First-principles data

r²SCAN+U predicts that CuSe3O9 (#9) has a net magnetic moment of 0.08 μB/atom.
r²SCAN+U predicts that Ba4ZrV3O12 (#5) has a net magnetic moment of 0.00 μB/atom.
r²SCAN+U gives CaV5O7 (#4) a net magnetic moment of 0.00 μB/atom.
r²SCAN predicts that ZnSc8Hf3Ti4N16 (#160) has a net magnetic moment of 0.00 μB/atom.
r²SCAN gives Rh2PtIn (#139) a net magnetic moment of 0.21 μB/atom.
r²SCAN gives Y2Rh3Sn5 (#36) a net magnetic moment of 0.00 μB/atom.
r²SCAN gives Cr3Sn2Se8 (#12) a net magnetic moment of 0.00 μB/atom.
r²SCAN predicts that Pd8Au2Al (#12) has a net magnetic moment of 0.00 μB/atom.